| Crystal | Space group | Method | Remark | Enthalpy of mixing ΔH$_{mix}$ from the R$\bar{3}$ end members Ca$_{2}$BiSbO$_{6}$ and Ba$_{2}$BiSbO$_{6}$ [meV atom⁻¹] |
|---|---|---|---|---|
| rhombohedral BiCaBaSbO$_{6}$ | R3, no. 146 | HSE06 hybrid DFT | doubtful: it includes the strain energy of another functional's geometry | 23.49 |